According to r2SCAN, CrNi5Pd2 intermetallic (space group #139) has a mean atoms-in-molecules (AIM) charge on Cr of 0.86 e, a mean atoms-in-molecules (AIM) charge on Ni of -0.08 e and a mean atoms-in-molecules (AIM) charge on Pd of -0.24 e.